First-principles data

| formula | symmetry | system | method | remark | result |
|---|---|---|---|---|---|
| CoPtGe | P21/m | - | r2SCAN | - | fractional change in magnetic moment per fractional change in volume 1.09; bulk modulus of elasticity 175 GPa |
| RbTbSe2 | R-3m | (10-14) surface, terminated by Se over RbTb | r2SCAN+rVV10 | - | outward relaxation of surface Se atoms relative to the slab center 0.00 angstrom |
| Ta2VC2 | R-3m | - | r2SCAN | - | principal component of the electric field gradient at the tantalum site -0.31 ×10²¹ V/m²; (Vxx − Vyy)/Vzz at the Ta site 0.00; magnitude of the Ta quadrupole coupling constant 23.9 MHz; highest pure quadrupole resonance frequency of tantalum 5.11 MHz; principal component of the electric field gradient at the vanadium site -1.43 ×10²¹ V/m²; (Vxx − Vyy)/Vzz at the V site 0.00 |
| Mn3C4 | Immm | - | PBEsol+DMFT | - | largest lasting magnetic moment of any d shell in the paramagnetic regime 2.736 μB; maximum instantaneous local moment of a d shell 3.069 μB |
| Hf2C | R-3m | - | r2SCAN | - | unscreened free-electron (Drude) plasma energy 4.19 eV; smallest eigenvalue of the unscreened plasma frequency tensor 3.64 eV; lowest volume plasmon energy Ep 18.40 eV; LSPR quality factor −ε′/ε″ (λ = 633 nm) 0.11; solar absorptance αs (opaque) 48 %; visible light transmittance of a 10 nm film 36 % |
| Ca3Ga2Si3O12 | Ia-3d | neutral vacant Si site (VSi), Si-rich | r2SCAN | - | formation enthalpy 13.58 eV |
| Y2Ni4PdGa3 | P-4m2 | - | r2SCAN | - | ρλ figure of merit along the worst transport axis 24.4 ×10⁻¹⁶ Ω m² |
| Sc3Ag2Zn | P-3m1 | - | r2SCAN | - | imaginary part of the dielectric constant due to interband transitions at 0.5 eV 41; imaginary part of the dielectric constant due to interband transitions at 0.75 eV 14; imaginary part of the dielectric constant due to interband transitions at 1 eV 8.8; imaginary part of the dielectric constant due to interband transitions at 1.25 eV 11; imaginary part of the dielectric constant due to interband transitions at 1.5 eV 11; imaginary part of the dielectric constant due to interband transitions at 2 eV 8.6 |
| NiRhAs6 | C2/m | - | r2SCAN | - | G-modulus 67.1 GPa; elastic modulus 168 GPa; Poisson ratio (ν) 0.25; mass density 6.79 g/cm3; bulk modulus of elasticity 114 GPa; AU 0.07 |
| lutetium phosphate (100) on indium arsenide (110) | - | - | r2SCAN+rVV10 | - | interfacial work of separation 0.82 J/m2; shortest film–substrate distance 2.27 angstrom; interfacial dipole 0.02 eV |
| W3MoRu12 | Pmm2 | neutral W vacancy (site 3 of 3), 32-atom cell, from the pure elements | PET-OMAD-S (machine-learned potential) | - | formation enthalpy 4.03 eV |
| GaSnS3 | P21 | - | r2SCAN+rVV10 | - | principal component of the electric field gradient at the gallium site 3.47 ×10²¹ V/m²; (Vxx − Vyy)/Vzz at the Ga site 0.81; magnitude of the Ga quadrupole coupling constant 14.3 MHz; highest pure quadrupole resonance frequency of gallium 7.91 MHz; principal component of the electric field gradient at the tin site -3.66 ×10²¹ V/m²; (Vxx − Vyy)/Vzz at the Sn site 0.19 |
| PtZnGe | F-43m | (111) surface | RPBE | on the Ge side of (111), next to Ge | activation barrier Ea for O2(ads) dissociation calculated with the RPBE functional 0.132 eV |
| NbCuAl | I4mm | - | HSE06 | doubtful: it includes the strain energy of another functional's geometry | formation energy per atom -0.26 eV per atom |
| KNbO3 | Amm2 | at 10 GPa | HSE06 | - | calculated lowest direct band-gap energy E_dir 4.045 eV |
| Pt6SiGe | Cm | - | MS-PBEl | doubtful: it includes the strain energy of another functional's geometry | energy relative to the composition-weighted average of Pt3Si and Pt3Ge in their C2/m forms 4.286 meV per atom |
| Sr2SiSe2S2 | P21/m | hole transport | r2SCAN with spin–orbit coupling | - | maximum power factor per unit relaxation time (PF/τ) at 300 K 4.4 ×10¹⁰ W/(m K² s); maximum power factor per unit relaxation time (PF/τ) at 600 K 11 ×10¹⁰ W/(m K² s); maximum power factor per unit relaxation time (PF/τ) at 900 K 15 ×10¹⁰ W/(m K² s) |
| FeGeO3 clinopyroxene | C2/c | at 600 K | r2SCAN+U | - | lattice thermal conductivity (κl) along [100] 3.4 W/(m K); lattice thermal conductivity along [010] 3.2 W/(m K); lattice thermal conductivity along [001] 4.5 W/(m K) |
| CdIn2SnAs4 | I-42m | (101) surface, terminated by half a plane of Cd over As | r2SCAN+rVV10 | - | half the trace of the surface stress tensor (tensile positive) 0.2 N/m |
| Ca3Al2Ge2 | C2/m | - | r2SCAN | - | mean atomic volume 25.1 Å³ per atom |
| In3BNSb3 | R3m | - | r2SCAN | - | mass density 6.046 g/cm3; mean nearest-neighbour (NN) spacing 2.389 angstrom; lattice parameter a 4.061 angstrom; cell parameter along the c axis 42.37 angstrom; mean bond length between the N site and its 4 nearest neighbours 2.330 angstrom |
| SrMg2Sb2 | P-3m1 | electrons | r2SCAN with spin–orbit coupling | - | thermoelectric power (TEP) at 900 K with doping of 1e+18 per cubic centimetre -648 μV K⁻¹; thermoelectric power (TEP) at 900 K with doping of 1e+19 per cubic centimetre -457 μV K⁻¹; thermoelectric power (TEP) at 900 K with doping of 1e+20 per cubic centimetre -263 μV K⁻¹; thermoelectric power (TEP) at 900 K with doping of 1e+21 per cubic centimetre -93 μV K⁻¹ |
| zinc-blende gallium(III) antimonide | - | [001], [110] shear strain component = +3.6% | N12 | - | lowest q = 0 optical phonon frequency ν_opt (minus sign if imaginary) 214.3 1/cm |
| K2CaCd2O4 | C2/m | - | r2SCAN | - | principal component of the electric field gradient at the potassium site 3.37 ×10²¹ V/m²; (Vxx − Vyy)/Vzz at the K site 0.79; magnitude of the K quadrupole coupling constant 4.91 MHz; highest pure quadrupole resonance frequency of potassium 2.70 MHz; principal component of the electric field gradient at the calcium site 2.55 ×10²¹ V/m²; (Vxx − Vyy)/Vzz at the Ca site 0.83 |